compound; symmetry; functional; remark; result
orthorhombic Pr3O4Br; Cmcm, orthorhombic; r2SCAN+rVV10; -; "unit cell volume 643.8 Å³; number of formula units Z 4; volume per atom 20.12 Å³"
Hf2AlC MAX phase; P63/mmc; DFT-PBEsol; -; "unit cell volume (Z = 2) 130.2 Å³; volume per atom 16.27 Å³"
orthorhombic Mn3B2TiO8; Pmc21, orthorhombic; PBE+U; -; unit cell volume (28 atoms) 304.1 Å³
cubic RbCs2As; Fm-3m, cubic; AM05; -; "unit cell volume (Z = 4) 676.3 Å³; volume per atom 42.27 Å³"
triclinic CaAg2PbSSe3; P1, triclinic; MACE-MPA-0 (machine-learned potential); -; "unit cell volume (Z = 1) 212.2 Å³; volume per atom 26.53 Å³"
orthorhombic HfTiSiGe; Pmm2, orthorhombic; DFT-PBE; -; "unit cell volume 136.1 Å³; number of formula units Z 2"
monoclinic CaY2Se2S2; P2/m, monoclinic; r2SCAN+rVV10; -; "unit cell volume (7 atoms) 186.6 Å³; volume per atom 26.66 Å³"
K2UO4; I4/mmm; r2SCAN+rVV10; -; unit cell volume (Z = 2) 245.0 Å³
tetragonal Al2GeS; I-42d, tetragonal; SG4; -; unit cell volume (16 atoms) 345.2 Å³
triclinic RbCO2N4; P-1, triclinic; hybrid DFT (HSE06); -; "unit cell volume 278.7 Å³; number of formula units Z 2"
orthorhombic Nb2Pd4InGa; Pmmm, orthorhombic; DFT (r2SCAN); -; "unit cell volume 128.2 Å³; number of formula units Z 1"
ScSnF7; Imma; DFT (r2SCAN); -; "unit cell volume 596.9 Å³; number of atoms in the cell 36; volume per atom 16.58 Å³"
BaSrAg2Ga2; P-3m1; r2SCAN+SOC; -; "unit cell volume 165.5 Å³; number of formula units Z 1"
tetragonal Mn2OS; P-4m2, tetragonal; DFT-PBEsol; -; "unit cell volume 58.52 Å³; number of formula units Z 1"
tetragonal CaCuGe3; I4mm, tetragonal; DFT (r2SCAN); -; "unit cell volume 190.4 Å³; number of atoms in the cell 10"
tetragonal Sr2NiTeO6; I4/m, tetragonal; DFT (r2SCAN); not the ground state; "unit cell volume 247.4 Å³; number of formula units Z 2"
VSiO3; C2/c; DFT-PBEsol; not the ground state; "unit cell volume 416.6 Å³; number of atoms in the cell 40"
NbRh2Al3; P4/mmm; PET-OMat-S (machine-learned potential); -; unit cell volume (6 atoms) 87.87 Å³
Fe3CoNi3; R3m; MEAM (force field); -; "unit cell volume (hexagonal axes) 238.9 Å³; number of atoms in the cell 21"
rhombohedral Hf3Zr3PtNi; R3, rhombohedral; PET-OMat-S (machine-learned potential); -; unit cell volume (hexagonal axes, Z = 3) 473.0 Å³
rhombohedral CaPdF6; R-3, rhombohedral; DFT (r2SCAN); -; "unit cell volume (hexagonal axes) 341.5 Å³; number of atoms in the cell 24; volume per atom 14.23 Å³"
LiSr2AgO4; P4/mmm; SevenNet-0 (machine-learned potential); -; "unit cell volume 114.8 Å³; number of atoms in the cell 8"
tetragonal BaPdCu5P2; P4/mmm, tetragonal; DFT (r2SCAN); -; "unit cell volume (9 atoms) 149.2 Å³; volume per atom 16.58 Å³"
trigonal PtPd2; P-3m1, trigonal; PET-OMAD-S (machine-learned potential); -; unit cell volume (3 atoms) 43.96 Å³